DFT results

- LaAgSb2 (P4/nmm): PET-OMAD-S (machine-learned potential) shear modulus (Hill average) 28.71 GPa, Young's modulus (Hill average) 75.29 GPa, elastic constant C11 108.9 GPa, elastic constant C12 58.18 GPa, elastic constant C13 44.68 GPa, elastic constant C33 90.93 GPa
- Ca3In2N4 (C2/c): a fit to the RPA's screening (on r2SCAN's bands) inverse range of the screening 1.33 Å⁻¹
- RuMo (P-3m1): DFT-PBEsol formation energy 0.12 eV per atom
- Li2PdPtH2 (P4/mmm): DFT-r2SCAN density 8.92 g/cm³, energy above competing phases 17 meV/atom, cohesive energy 3.39 eV/atom, states at Fermi level 0.19 per eV per atom